{"formula": "Li2CeCoF8", "sg": "Cmmm", "xc": "r2SCAN+U", "energy above hull [meV/atom]": 81, "density [g/cm³]": 4.08}
{"formula": "ThPaNi2As2", "sg": "P-3m1, #164", "xc": "r2SCAN", "volume [Å³/atom]": 18.8}
{"formula": "TlBS2", "sg": "R-3m, #166", "case": "electrons", "xc": "r2SCAN + SOC", "Seebeck coefficient at 600 K (doping 1e+18 per cm³) [μV/K]": -649, "Seebeck coefficient at 600 K (doping 1e+19 per cm³) [μV/K]": -450, "Seebeck coefficient at 600 K (doping 1e+20 per cm³) [μV/K]": -251, "Seebeck coefficient at 600 K (doping 1e+21 per cm³) [μV/K]": -50}
{"formula": "ScPd2", "sg": "Fddd", "xc": "PBEsol", "formation energy [eV/atom]": -0.84}